[r2SCAN+rVV10 with HSE06 band edges] bismuth ferrite (11-20) [R3c]/germanium(110) [Fd-3m] heterojunction: barrier height for holes going from the film to the substrate = -2.51 eV, barrier height for electrons going from the substrate to the film = 0.201 eV
[r2SCAN+rVV10 with HSE06 band edges] O12S3Sn2 [No. 2], chlorine-on-oxygen substitution (Cl(O)), site 2i at 0.32 0.39 0.86, in the growth that favours it most: energy of formation for net charge +1 with the electron chemical potential at the VBM = -0.19 eV, energy of formation for net charge 0 with the electron chemical potential at the VBM = 2.42 eV, energy of formation for net charge -1 with the electron chemical potential at the VBM = 4.54 eV
[DFT (r2SCAN)] Sc2WB6 [P6/mmm]: DOS at EF = 0.11 per eV per atom
[r2SCAN and r2SCAN+rVV10] ramanite-(Rb) (RbB5O6(OH)4·2H2O) (remark: signs depend on the cell's orientation): ionic Pockels coefficient r42 = -1.04 pm/V, ionic Pockels coefficient r23 = -0.82 pm/V, ionic Pockels coefficient r33 = 0.63 pm/V, ionic Pockels coefficient r51 = 0.16 pm/V, ionic Pockels coefficient r13 = 0.11 pm/V
[r2SCAN+rVV10] Pm-3m TmAu(110) on Pnma SrCaGe(100) (remark: this method failed a lab check: work of separation): interface separation energy = 1.18 J/m^2
[r2SCAN+rVV10 with HSE06 band edges] R-3m TlBiTe2(01-12) on P-4m2 AlInAs2(100) [zincblende (110)]: barrier height for electrons going from the substrate to the film = -1.08 eV
[DD-RSH-CAM] ordered In0.5Al0.5P [No. 115], phosphorus-on-indium antisite defect (P(In)): ε(2+/+) − Ev = 1.14 eV, Ec − ε(2+/+) = 1.25 eV, ε(+/0) − Ev = 1.42 eV, donor ionization energy (+/0) = 0.96 eV, acceptor ionization energy (0/-) = 1.89 eV, Ec − ε(0/-) = 0.49 eV
[PBEsol+DMFT] Ba2Ni3O2Sb2 [No. 139]: theoretical band gap = 0.00 eV
[r2SCAN+U] Ca2Cl2CuO10Se4 [No. 2]: E_above_hull = 9 meV per atom, volumetric mass density = 3.66 g/cm^3
[r2SCAN + spin-orbit coupling] strontium hafnate [No. 127], conduction electrons: maximum power factor divided by relaxation time at room temperature = 5.8 ×10¹⁰ W/(m K² s), maximum power factor divided by relaxation time at 600 K = 20 ×10¹⁰ W/(m K² s), maximum power factor divided by relaxation time at 900 K = 39 ×10¹⁰ W/(m K² s)
[PET-MAD-S 1.6 (machine-learned potential)] Al2As3Ga3N2 [No. 119]: minimum optical phonon frequency ω_min at the Γ point (imaginary modes negative) = 65.29 1/cm
[HSE06 + spin-orbit coupling] Ba2Mg2P3 [C2/m]: intrinsic conductivity per unit relaxation time (σ/τ) at T = 600 K = 0.00094 ×10¹⁸ per Ω m s, intrinsic conductivity per unit relaxation time (σ/τ) at T = 900 K = 0.030 ×10¹⁸ per Ω m s